Calculated properties

Compound	Symmetry	Case	Method	Remark	Result
BiSbTe$_{3}$	P2/m, #10	nitrogen-on-tellurium substitution, crystallographic site 2n, (x, y, z) = (0.28, 0.5, 0.36)	r2SCAN+rVV10 with HSE06 band edges	-	acceptor ionization energy (0/-1) 0.00 eV; trap depth E$_{c}$ − E$_{t}$ (0/-1) 0.63 eV
HfTiO4	I41/a	interstitial Ti	r2SCAN with HSE06 band edges	further charges may be stable	trap level E$_{t}$ − E$_{v}$ (+1/0) 4.15 eV; donor ionization energy (+1/0) 0.82 eV
ZnSiAsP	Cc	Si vacancy	HSE06	-	trap level E$_{t}$ − E$_{v}$ (+2/+1) 0.30 eV; trap depth E$_{c}$ − E$_{t}$ (+2/+1) 1.51 eV; trap level E$_{t}$ − E$_{v}$ (+1/0) 0.43 eV; donor ionization energy (+1/0) 1.38 eV; trap level E$_{t}$ − E$_{v}$ (0/-3) 1.50 eV; trap depth E$_{c}$ − E$_{t}$ (0/-3) 0.31 eV
Li$_{2}$Ba$_{2}$SbAs	P$\bar{6}$m2, #187	iron-on-lithium substitution, crystallographic site 1d, x/a = 1/3, y/b = 2/3, z/c = 0.5	r2SCAN+rVV10 with HSE06 band edges	-	trap level E$_{t}$ − E$_{v}$ (+1/0) 0.64 eV; donor ionization energy (+1/0) 0.70 eV
Ba$_{3}$Bi$_{2}$(PO$_{4}$)$_{4}$	C2/c, #15	lanthanum-on-barium substitution, at (0, 0.05, 0.25) on a 4e lattice site	r2SCAN with HSE06 band edges	-	trap level E$_{t}$ − E$_{v}$ (+1/0) 3.88 eV; donor ionization energy (+1/0) 1.65 eV
ferroelectric orthorhombic HfO$_{2}$	-	complex formed by a lanthanum-on-hafnium substitution and a zirconium-on-hafnium substitution	r2SCAN	the host may rearrange around La_Hf–Zr_Hf(+1); the host may rearrange around La_Hf–Zr_Hf(+2)	trap level E$_{t}$ − E$_{v}$ (+2/+1) -0.23 eV
forsterite (Mg$_{2}$SiO$_{4}$)	-	magnesium vacancy, 4a site at (0, 0, 0)	r2SCAN with HSE06 band edges	further charges may be stable	trap level E$_{t}$ − E$_{v}$ (-1/-2) 2.85 eV; trap depth E$_{c}$ − E$_{t}$ (-1/-2) 3.85 eV
Sc11Nb3O24	P1	Nb vacancy, site 1a at 0.39 0.68 0.84	r2SCAN with HSE06 band edges	-	acceptor ionization energy (0/-1) 1.57 eV; trap depth E$_{c}$ − E$_{t}$ (0/-1) 3.23 eV; trap level E$_{t}$ − E$_{v}$ (-1/-5) 1.91 eV; trap depth E$_{c}$ − E$_{t}$ (-1/-5) 2.89 eV
Ba$_{3}$As$_{14}$	P2$_{1}$/c, #14	sulfur-on-arsenic substitution, at (0.39, 0.56, 0.82) on a 4e lattice site	HSE06	-	trap level E$_{t}$ − E$_{v}$ (+1/0) 1.10 eV; donor ionization energy (+1/0) 0.65 eV; acceptor ionization energy (0/-1) 1.39 eV; trap depth E$_{c}$ − E$_{t}$ (0/-1) 0.37 eV
Cu$_{2}$B$_{2}$SeS$_{3}$	C2, #5	silicon-on-boron substitution	DD-RSH-CAM	-	trap level E$_{t}$ − E$_{v}$ (+1/-1) 2.31 eV; trap depth E$_{c}$ − E$_{t}$ (+1/-1) 0.58 eV
MgCdTe$_{2}$	P3m1, #156	cadmium-on-tellurium antisite, 1a site at (0, 0, 0.63)	r2SCAN+rVV10 with HSE06 band edges	-	trap level E$_{t}$ − E$_{v}$ (+2/+1) 1.15 eV; trap depth E$_{c}$ − E$_{t}$ (+2/+1) 1.08 eV; trap level E$_{t}$ − E$_{v}$ (+1/0) 1.20 eV; donor ionization energy (+1/0) 1.03 eV; acceptor ionization energy (0/-1) 2.13 eV; trap depth E$_{c}$ − E$_{t}$ (0/-1) 0.09 eV
baddeleyite-type NbON	-	nitrogen-on-oxygen antisite	DD-RSH-CAM	-	acceptor ionization energy (0/-1) 0.91 eV; trap depth E$_{c}$ − E$_{t}$ (0/-1) 1.91 eV
kesterite-type Ag2ZnGeS4	-	Ge_Zn	r2SCAN with HSE06 band edges	further charges may be stable	trap level E$_{t}$ − E$_{v}$ (+2/0) 1.03 eV; trap depth E$_{c}$ − E$_{t}$ (+2/0) 1.13 eV
Sr2Hf3O8	C2/m	O vacancy, site 4i at 0.4 0 0.54	HSE06	further charges may be stable	trap level E$_{t}$ − E$_{v}$ (+2/+1) 3.43 eV; trap depth E$_{c}$ − E$_{t}$ (+2/+1) 2.52 eV; trap level E$_{t}$ − E$_{v}$ (+1/0) 4.30 eV; donor ionization energy (+1/0) 1.65 eV
NaBa$_{4}$Sb$_{3}$O$_{12}$	Im$\bar{3}$m, #229	sodium-on-barium antisite	DD-RSH-CAM	further charges may be stable	acceptor ionization energy (0/-1) 1.75 eV; trap depth E$_{c}$ − E$_{t}$ (0/-1) 3.31 eV
ZnAlPSe	R3m, #160	fluorine-on-selenium substitution	r2SCAN with HSE06 band edges	-	trap level E$_{t}$ − E$_{v}$ (+1/-1) 2.00 eV; trap depth E$_{c}$ − E$_{t}$ (+1/-1) 0.92 eV
brownmillerite Ba$_{2}$In$_{2}$O$_{5}$	-	indium-on-barium antisite	r2SCAN with HSE06 band edges	-	trap level E$_{t}$ − E$_{v}$ (+1/0) 2.17 eV; donor ionization energy (+1/0) 0.02 eV
Sr$_{2}$Si$_{2}$Se$_{5}$	P2$_{1}$/c, #14	oxygen-on-selenium substitution, at (0.09, 0.08, 0.94) on a 4e lattice site	HSE06	-	trap level E$_{t}$ − E$_{v}$ (0/-2) 2.37 eV; trap depth E$_{c}$ − E$_{t}$ (0/-2) 0.48 eV
MgAl$_{2}$S$_{4}$	R$\bar{3}$m, #166	aluminum-on-sulfur antisite, 6c (0, 0, 0.12)	r2SCAN+rVV10 with HSE06 band edges	-	trap level E$_{t}$ − E$_{v}$ (-1/-3) 2.66 eV; trap depth E$_{c}$ − E$_{t}$ (-1/-3) 0.32 eV
NaRhZrO$_{4}$	Imma, #74	magnesium-on-sodium substitution	r2SCAN with HSE06 band edges	-	trap level E$_{t}$ − E$_{v}$ (+1/0) 1.96 eV; donor ionization energy (+1/0) 1.12 eV
CaTe$_{2}$O$_{5}$	P2$_{1}$/c, #14	interstitial hydrogen	DD-RSH-CAM	-	trap level E$_{t}$ − E$_{v}$ (+1/-1) 4.50 eV; trap depth E$_{c}$ − E$_{t}$ (+1/-1) 1.70 eV
Sm(SeO$_{3}$)Cl	Pnma, #62	sulfur-on-chlorine substitution	r2SCAN with HSE06 band edges	4f levels left out	trap level E$_{t}$ − E$_{v}$ (+2/+1) 1.82 eV; trap depth E$_{c}$ − E$_{t}$ (+2/+1) 4.22 eV; trap level E$_{t}$ − E$_{v}$ (+1/0) 1.85 eV; donor ionization energy (+1/0) 4.20 eV; acceptor ionization energy (0/-1) 2.59 eV; trap depth E$_{c}$ − E$_{t}$ (0/-1) 3.45 eV
alpha-quartz SiO$_{2}$	-	complex formed by a magnesium-on-silicon substitution and a sulfur-on-oxygen substitution	HSE06	Mg_Si–S_O(+3) has rearranged away from the named sites; Mg_Si–S_O(+3) may not be converged; the host may rearrange around Mg_Si–S_O(+3)	trap level E$_{t}$ − E$_{v}$ (+3/+2) 0.71 eV; trap depth E$_{c}$ − E$_{t}$ (+3/+2) 7.07 eV
UO$_{2}$Cl$_{2}$	Pnma, #62	chlorine vacancy	r2SCAN with HSE06 band edges	further charges may be stable	trap level E$_{t}$ − E$_{v}$ (+1/0) 2.46 eV; donor ionization energy (+1/0) 0.97 eV